First-principles data

LaMnAlGe2 [I-4m2] by r2SCAN meta-GGA -> energy above the convex hull 0.0 meV/atom, cohesive energy per atom 4.32 eV/atom, DOS at EF 0.17 per eV per atom, bare electronic specific heat coefficient γ 2.05 mJ/(mol K²), mass per unit volume 6.13 g/cm³
Ti2FeP [No. 11] by r2SCAN meta-GGA -> energy above the convex hull 180 meV/atom, cohesive energy per atom 5.06 eV/atom, DOS at EF 0.56 per eV per atom, bare electronic specific heat coefficient γ 5.28 mJ/(mol K²), mass per unit volume 5.36 g/cm³
NbO [R-3m] by PBEsol+DMFT -> coefficient of the T-linear term in the electronic heat capacity 2.608 mJ/(mol K²); vs experimental value: NbO (ordered defect NaCl, Pm-3m): Sommerfeld coefficient 2.48 mJ/(mol K²)
CoNiCu3 [No. 44], under +5.4% shear between [001] and [010] by PBEsol+DMFT -> coefficient of the T-linear term in the electronic heat capacity 55.65 mJ/(mol K²)
BiIrSe [No. 198] by r2SCAN meta-GGA -> vibrational entropy at 50 K 11.1 J/(mol K), vibrational entropy at 100 K 37.5 J/(mol K), vibrational entropy at 200 K 79.5 J/(mol K), vibrational entropy at 298 K 107.4 J/(mol K), vibrational entropy at 600 K 158.4 J/(mol K), vibrational entropy at 1000 K 196.2 J/(mol K)
Ba2Au3GaSb4 [No. 115] by r2SCAN+rVV10 -> energy above the convex hull 53 meV/atom, cohesive energy per atom 3.65 eV/atom, DOS at EF 0.27 per eV per atom, bare electronic specific heat coefficient γ 6.4 mJ/(mol K²), mass per unit volume 8.86 g/cm³, formation enthalpy with spin-orbit coupling -0.644 eV/atom
manganese tetraboride (MnB4) [No. 71] by PBEsol+DMFT -> coefficient of the T-linear term in the electronic heat capacity 10.640 mJ/(mol K²)
melt-quenched amorphous H0.2N33.2Si66.6 (mass density 2.9 g cm⁻³) by r2SCAN+rVV10 (remark: a learned potential made the glass) -> vibrational entropy S_vib at room temperature 1.74 k_B per atom, zero-point vibrational energy 88.9 meV/atom
Ag2AlSn3Ge3 [Pmma] by PET-MAD, harmonic, at constant volume, on a structure that the potential relaxed and DFT didn't -> harmonic phonon heat capacity at 298 K calculated with a machine-learned potential 214.2 J/(mol K)
MnPdCu4 [No. 12] by r2SCAN meta-GGA -> energy above the convex hull 77 meV/atom, cohesive energy per atom 3.92 eV/atom, DOS at EF 0.32 per eV per atom, bare electronic specific heat coefficient γ 4.56 mJ/(mol K²), mass per unit volume 9.10 g/cm³
B2 nickel monoaluminide (NiAl) [No. 221] by PBEsol+DMFT -> coefficient of the T-linear term in the electronic heat capacity 1.990 mJ/(mol K²)
LiPd [P-6m2] by r2SCAN meta-GGA -> energy above the convex hull 0.0 meV/atom, cohesive energy per atom 3.25 eV/atom, DOS at EF 0.27 per eV per atom, bare electronic specific heat coefficient γ 1.28 mJ/(mol K²), mass per unit volume 6.86 g/cm³
Hf4ZrGa [No. 12] by r2SCAN meta-GGA -> energy above the convex hull 105 meV/atom, cohesive energy per atom 5.81 eV/atom, DOS at EF 0.85 per eV per atom, bare electronic specific heat coefficient γ 11.94 mJ/(mol K²), mass per unit volume 11.56 g/cm³, formation enthalpy with spin-orbit coupling -0.146 eV/atom
CsZnAmTe3 [No. 63] by r2SCAN+rVV10 -> energy above the convex hull 2 meV/atom, cohesive energy per atom 3.26 eV/atom, DOS at EF 0.41 per eV per atom, bare electronic specific heat coefficient γ 5.76 mJ/(mol K²), mass per unit volume 6.23 g/cm³, formation enthalpy with spin-orbit coupling -1.166 eV/atom
Ba4ZnSi3 [Pmm2] by r2SCAN meta-GGA -> energy above the convex hull 50 meV/atom, cohesive energy per atom 3.38 eV/atom, DOS at EF 0.28 per eV per atom, bare electronic specific heat coefficient γ 5.20 mJ/(mol K²), mass per unit volume 4.40 g/cm³
NaTbGeO4 [Pnma] by r2SCAN meta-GGA -> vibrational entropy at 50 K 10.5 J/(mol K), vibrational entropy at 100 K 39.2 J/(mol K), vibrational entropy at 200 K 100.1 J/(mol K), vibrational entropy at 298 K 149.8 J/(mol K), vibrational entropy at 600 K 254.8 J/(mol K), vibrational entropy at 1000 K 340.2 J/(mol K)
Ba6NiPt2 [No. 12] by r2SCAN+rVV10 -> energy above the convex hull 69 meV/atom, cohesive energy per atom 3.80 eV/atom, DOS at EF 0.46 per eV per atom, bare electronic specific heat coefficient γ 9.81 mJ/(mol K²), mass per unit volume 5.40 g/cm³, formation enthalpy with spin-orbit coupling -0.373 eV/atom
MgLaCuP2 [No. 156] by DFT (PBEsol) -> lowest Γ-point phonon frequency excluding acoustic modes (imaginary reported as negative) 101.8 cm-1, average linear thermal expansion coefficient at room temperature 13.01 ×10⁻⁶ K⁻¹, basal-plane linear expansion coefficient α⊥ at room temperature 12.19 ×10⁻⁶ K⁻¹, linear thermal expansion coefficient parallel to the c axis at room temperature 14.67 ×10⁻⁶ K⁻¹, overall Grueneisen parameter (T = 300 K) 1.725, constant-pressure heat capacity (Cp) at room temperature 116.25 J/(mol K)
GaSiO3 [No. 162] by r2SCAN, harmonic -> first phonon band gap edge ratio from r2SCAN (upper/lower, 1 when there is no gap) 1, r2SCAN zero-point vibrational energy 91.0 meV/atom, harmonic vibrational entropy at 298 K from r2SCAN 63.5 J/(mol K)
TaMoCo4Al2 [P4/mmm], +0.75% biaxial strain in the (001) plane by PBEsol+DMFT -> coefficient of the T-linear term in the electronic heat capacity 60.712 mJ/(mol K²)
bismuth nickel oxide (BiNiO3) [No. 161], +2% axial strain along [0001] at fixed cross-section by PBEsol+DMFT -> coefficient of the T-linear term in the electronic heat capacity 11.705 mJ/(mol K²)
amorphous Ge29As22Se27S22 by r2SCAN+rVV10 (remark: a learned potential made the glass) -> vibrational entropy S_vib at room temperature 4.34 k_B per atom, zero-point vibrational energy 32.7 meV/atom
MgNi6In5 [No. 71] by r2SCAN meta-GGA -> energy above the convex hull 70 meV/atom, cohesive energy per atom 3.61 eV/atom, DOS at EF 0.45 per eV per atom, bare electronic specific heat coefficient γ 12.6 mJ/(mol K²), mass per unit volume 8.83 g/cm³
amorphous Zn31Sn30In29Ga10 oxide by r2SCAN+rVV10 (remark: a learned potential made the glass) -> vibrational entropy S_vib at room temperature 2.57 k_B per atom, zero-point vibrational energy 63.3 meV/atom
Y2Cu5Be2Al3 [No. 12] by r2SCAN, quasi-harmonic to first order, at constant pressure, with the electrons' part, if any -> Cp(300 K) from r2SCAN 277 J/(mol K)
Th2CoB10 [Pbam] by r2SCAN meta-GGA -> energy above the convex hull 0.0 meV/atom, cohesive energy per atom 6.68 eV/atom, DOS at EF 0.18 per eV per atom, bare electronic specific heat coefficient γ 5.6 mJ/(mol K²), mass per unit volume 7.98 g/cm³, formation enthalpy with spin-orbit coupling -0.639 eV/atom
CuGaSeS [Cc] by r2SCAN meta-GGA -> average linear thermal expansion coefficient at room temperature 8.850 ×10⁻⁶ K⁻¹, overall Grueneisen parameter (T = 300 K) 1.078, constant-pressure heat capacity (Cp) at room temperature 92.88 J/(mol K), entropy (298.15 K) 130.88 J/(mol K)
Na3CoO3 [No. 2] by r2SCAN+U -> vibrational entropy at 50 K 9.1 J/(mol K), vibrational entropy at 100 K 40.6 J/(mol K), vibrational entropy at 200 K 108.5 J/(mol K), vibrational entropy at 298 K 163.1 J/(mol K), vibrational entropy at 600 K 273.0 J/(mol K), vibrational entropy at 1000 K 359.8 J/(mol K)
Na4Ce3SnS8 [No. 166] by r2SCAN meta-GGA -> energy above the convex hull 17 meV/atom, cohesive energy per atom 4.47 eV/atom, DOS at EF 0.98 per eV per atom, bare electronic specific heat coefficient γ 37.0 mJ/(mol K²), mass per unit volume 3.79 g/cm³, formation enthalpy with spin-orbit coupling -1.777 eV/atom
tantalum monosulfide (TaS) [No. 187] by PET-OMAD-S (machine-learned potential) -> lowest Γ-point phonon frequency excluding acoustic modes (imaginary reported as negative) 326.6 cm-1, average linear thermal expansion coefficient at room temperature 8.273 ×10⁻⁶ K⁻¹, basal-plane linear expansion coefficient α⊥ at room temperature 3.728 ×10⁻⁶ K⁻¹, linear thermal expansion coefficient parallel to the c axis at room temperature 17.36 ×10⁻⁶ K⁻¹, overall Grueneisen parameter (T = 300 K) 1.958, constant-pressure heat capacity (Cp) at room temperature 45.10 J/(mol K)
La8ZnBi5 [No. 82] by r2SCAN+rVV10 -> energy above the convex hull 47 meV/atom, cohesive energy per atom 4.41 eV/atom, DOS at EF 0.98 per eV per atom, bare electronic specific heat coefficient γ 32.3 mJ/(mol K²), mass per unit volume 7.91 g/cm³, formation enthalpy with spin-orbit coupling -0.944 eV/atom
Cu2ZnSnSe3S [Cm] by r2SCAN meta-GGA -> isochoric heat capacity CV at T = 50 K 69.6 J/(mol K), isochoric heat capacity CV at T = 100 K 132.8 J/(mol K), isochoric heat capacity CV at T = 200 K 176.8 J/(mol K), isochoric heat capacity CV at T = 298 K 188.8 J/(mol K), isochoric heat capacity CV at T = 600 K 196.8 J/(mol K), isochoric heat capacity CV at T = 1000 K 198.4 J/(mol K)